DFT results

amorphous Si0.6Zn0.4O1.6/4H-SiC heterojunction by r2SCAN with hybrid band edges (remark: a learned potential made the glass) => hole barrier 2.87 eV
Pb3Ti on amorphous Al2O3 by r2SCAN with HSE06 band edges (remark: a learned potential made the glass; doubtful) => hole barrier 4.442 eV
Dy(0001)/SnS(100) stack by r2SCAN+rVV10 with HSE06 band edges (remark: this method failed a lab check: a barrier's change between two metals on one substrate; 4f levels left out) => hole barrier 0.77 eV
Cd3Rh/amorphous HfO2 stack by r2SCAN with HSE06 band edges (remark: a learned potential made the glass; doubtful) => hole barrier 4.053 eV
amorphous Al0.7Mg0.3O1.35/GaN heterojunction by r2SCAN with hybrid band edges (remark: a learned potential made the glass) => hole barrier 1.82 eV
In3Pd on amorphous ZrO2 by r2SCAN with HSE06 band edges (remark: a learned potential made the glass; doubtful) => hole barrier 3.838 eV
amorphous Zr0.9Ta0.1O2.05/4H-SiC heterojunction by r2SCAN with hybrid band edges (remark: a learned potential made the glass) => hole barrier 2.094 eV
Mo3Tl/amorphous Al2O3 stack by r2SCAN with HSE06 band edges (remark: a learned potential made the glass; doubtful) => hole barrier 4.354 eV